Calculated properties

Calculations on tetragonal ordered Zn0.2Hg0.8Se0.8Te0.2 (I-4m2) with Stillinger-Weber (force field) yield a cell volume of 559.1 Å³, a number of atoms in the cell of 20 and a volume per atom of 27.96 Å³. With r2SCAN, we obtain for L21 MnRh2Ge a unit cell volume of 220.0 Å³, a number of formula units Z of 4 and a volume per atom of 13.75 Å³. With r2SCAN+rVV10, we obtain for PbCdSe2 (P-6m2) a cell volume of 276.8 Å³, a number of formula units Z of 2 and a volume per atom of 34.60 Å³. Calculations on LiSeCN (Pnma) with r2SCAN yield a volume of the conventional unit cell of 268.0 Å³ and a number of formula units Z of 4. With PET-OMAD-S (machine-learned potential), we obtain for tetragonal TaMo2Ga intermetallic (P4/mmm) a cell volume (4 atoms) of 62.28 Å³. Calculations on trigonal Au3AgIn intermetallic (P3m1) with PET-OMat-S (machine-learned potential) yield a unit cell volume of 105.2 Å³ and a number of atoms in the cell of 5. With r2SCAN, we obtain for SrPbHg6Ti8O24 (R3) a volume of the conventional unit cell (hexagonal axes) of 1522 Å³ and a number of atoms in the cell of 120. Calculations on tetragonal lithium barium thallium antimonide (LiBaTlSb2) (I-4m2) with MACE-MPA-0 (machine-learned potential) yield a volume of the unit cell of 319.7 Å³ and a number of atoms in the cell of 10. Calculations on MnFe2Co4Ni5 (Pmmm) with r2SCAN+rVV10 yield a volume of the conventional unit cell of 131.3 Å³ and a number of formula units Z of 1. With r2SCAN+rVV10, we obtain for trigonal sodium silver molybdenum chloride (Na2AgMoCl6) (P-31c) a unit cell volume of 480.4 Å³, a number of atoms in the cell of 20 and a volume per atom of 24.02 Å³. With r2SCAN, we obtain for rhombohedral barium europium oxide (BaEuO2) (R-3m) a conventional cell volume (hexagonal axes) of 219.7 Å³, a number of formula units Z of 3 and a volume per atom of 18.31 Å³. With rev-vdW-DF2, we obtain for hexagonal ReSeTe (P6_3mc) (remark: doubtful: it relaxed to a cell whose proportions differ from the given one's by over 8%) a unit cell volume (Z = 2) of 133.5 Å³. Calculations on B2 AgMg with r2SCAN+rVV10 yield a volume of the unit cell of 35.50 Å³ and a number of formula units Z of 1. Calculations on rhombohedral strontium tin nitride (SrSnN2) (R-3m) with HSE06 yield a volume of the conventional unit cell (hexagonal axes, 12 atoms) of 170.9 Å³ and a volume per atom of 14.24 Å³. Calculations on tetragonal Ge3SnSeTe3 (P4/mmm) with PET-OMAD-S (machine-learned potential) yield a cell volume V of 209.5 Å³, a number of formula units Z of 1 and a volume per atom of 26.18 Å³. Calculations on monoclinic magnesium mercury zinc oxide (MgHg2Zn2O5) (C2/m) with PBE yield a conventional cell volume of 243.8 Å³ and a number of formula units Z of 2. Calculations on orthorhombic silver copper vanadium oxide (AgCuVO4) (Pnma) with r2SCAN yield a unit-cell volume of 333.8 Å³, a number of formula units Z of 4 and a volume per atom of 11.92 Å³. Calculations on AlNb4C3 MAX phase with r2SCAN+D4 yield a volume of the conventional unit cell of 206.2 Å³ and a number of atoms in the cell of 16. With SevenNet-l3i5 (machine-learned potential), we obtain for tetragonal ordered Sc0.5Al0.5N (P-4m2) a cell volume V of 50.02 Å³ and a number of atoms in the cell of 4. With LDA, we obtain for rhombohedral Pd4Te5Se3 (R3) a volume of the unit cell (hexagonal axes) of 773.6 Å³ and a number of formula units Z of 3. Calculations on SiB (R3m) with PET-OMat-S (machine-learned potential) yield a unit cell volume (hexagonal axes, 12 atoms) of 123.8 Å³ and a volume per atom of 10.32 Å³. With PET-OMat-S (machine-learned potential), we obtain for monoclinic Sn2Ge6Se3STe4 (Pm) a cell volume of 432.9 Å³ and a number of formula units Z of 1. Calculations on monoclinic YPS (Y2Si2O7) (P2_1/m) with r2SCAN yield a volume of the unit cell of 282.8 Å³, a number of formula units Z of 2 and a volume per atom of 12.86 Å³. Calculations on tetragonal ordered Ca0.5Sr0.5HfO3 (P4/mmm) with MACE-MPA-0 (machine-learned potential) yield a unit cell volume (10 atoms) of 140.0 Å³.